DFT results

r²SCAN+U+rVV10, with HSE06's ε∞ gives Mn3WO6 (R-3) a highest vibration at Γ, with the longitudinal shift of 809 cm⁻¹ and a total width of the hyperbolic ranges of 218 cm⁻¹.